First-principles data

At the HSE06 hybrid DFT level, Hf2MoFe (space group Fm-3m) shows a volume of the unit cell of 268.4 Å³, a number of formula units Z of 4 and a volume per atom of 16.77 Å³. At the r2SCAN meta-GGA level, the cobalt rhodium silicide Co3RhSi2 (space group P21/m) shows a volume of the unit cell of 138.1 Å³ and a number of atoms in the cell of 12. At the r²SCAN+rVV10 level, SbAs7S6 (space group Pm) shows a volume of the unit cell (Z = 1) of 381.9 Å³ and a volume per atom of 27.28 Å³. At the PBE+D3(BJ) level, SrCaPbSnO6 (space group Cm) shows a volume of the unit cell (20 atoms) of 280.9 Å³. At the r²SCAN+rVV10 level, La4Ni6Au2SiGe7 (space group I-42m) shows a volume of the unit cell of 703.7 Å³ and a number of atoms in the cell of 40. According to DFT-LDA, the manganese ruthenium arsenide MnRu2As (space group Fm-3m) has a volume of the unit cell (16 atoms) of 207.7 Å³ and a volume per atom of 12.98 Å³. At the BLYP level, fluorite zirconium(IV) oxide shows a volume of the unit cell of 137.8 Å³ and a number of atoms in the cell of 12. According to r2SCAN meta-GGA, the titanium tantalum nitride Ti2Ta2N5 (space group C2/m) has a volume of the unit cell of 192.2 Å³ and a number of atoms in the cell of 18. At the GGA-PBEsol level, SrPtNi (space group Imma) shows a volume of the unit cell of 213.3 Å³ and a number of atoms in the cell of 12. According to BLYP, the barium platinum zinc silicide BaPtZn2Si (space group I4mm) has a volume of the unit cell (Z = 2) of 227.2 Å³ and a volume per atom of 22.72 Å³. According to r²SCAN+D4, the platinum rhodium telluride PtRhTe3 (space group R-3m) has a volume of the unit cell (hexagonal axes) of 713.4 Å³, a number of atoms in the cell of 30 and a volume per atom of 23.78 Å³. At the r²SCAN+D3(BJ)-ATM level, LaAg2GaS4 (space group I-4) shows a volume of the unit cell of 396.8 Å³, a number of atoms in the cell of 16 and a volume per atom of 24.80 Å³. According to r2SCAN meta-GGA, the Mg-Ni-Pt compound Mg5NiPt6 (space group Immm) has a volume of the unit cell of 360.2 Å³ and a number of formula units Z of 2. According to DFT-LDA, anatase hafnium(IV) oxide (space group I41/amd) has a volume of the unit cell of 162.1 Å³ and a number of formula units Z of 4. According to MS2, BiCdO2Cl (space group P21/m) has a volume of the unit cell (Z = 2) of 189.6 Å³ and a volume per atom of 18.96 Å³. According to r2SCAN meta-GGA, LiAg2RhF6 (space group R-3) has a volume of the unit cell (hexagonal axes, 30 atoms) of 362.4 Å³.